Calculated properties

crystal; space group; theory; result
Al₄GaIn₃La₂; Amm2, no. 38; LDA; "volume of the unit cell 443.2 Å³; number of atoms in the cell 20"
delafossite copper gallium oxide; -; r2SCAN+D3; "volume of the unit cell (hexagonal axes) 129.2 Å³; number of formula units Z 3"
In3NPAs; P3m1; PET-OMAD-S (machine-learned potential); volume of the unit cell (6 atoms) 136.6 Å³
Li2HgPb; P63/mmc; PBE; "volume of the unit cell 193.8 Å³; number of formula units Z 2; volume per atom 24.23 Å³"
HgNa₂Br₃Cl; Cm, no. 8; HSE06; "volume of the unit cell 456.8 Å³; number of formula units Z 2"
B1 lead sulfide; -; PBEsol; "volume of the unit cell 205.6 Å³; number of atoms in the cell 8"
InSbSeTe₂; Cm, no. 8; r2SCAN+D3(BJ); "volume of the unit cell 601.0 Å³; number of atoms in the cell 20; volume per atom 30.05 Å³"
Sc₂CaSrN₂O₂; Pm, no. 6; r2SCAN; "volume of the unit cell 132.9 Å³; number of atoms in the cell 8"
Sn₄NiPd; P4/mmm, no. 123; PBEsol; "volume of the unit cell (Z = 1) 126.5 Å³; volume per atom 21.08 Å³"
Ga₆Cu₄Ni₂Hf; Immm, no. 71; PBEsol; volume of the unit cell (26 atoms) 347.9 Å³
PbCu₆; R3̄m, no. 166; PET-OMAD-S (machine-learned potential); "volume of the unit cell (hexagonal axes) 287.7 Å³; number of atoms in the cell 21"
Zn5S4Te; Imm2; PBEsol; "volume of the unit cell 414.9 Å³; number of formula units Z 2"
AgFeZr2F11; C2/m; r2SCAN+U; "volume of the unit cell 449.4 Å³; number of formula units Z 2"
Sn₄IrLi; I4/mcm, no. 140; r2SCAN; "volume of the unit cell 499.7 Å³; number of atoms in the cell 24"
TiHf₃N₄; Pm3̄m, no. 221; r2SCAN; volume of the unit cell (8 atoms) 89.25 Å³
Sn₂SSe; Pmm2, no. 25; PET-OMAD-S (machine-learned potential); "volume of the unit cell 100.7 Å³; number of atoms in the cell 4"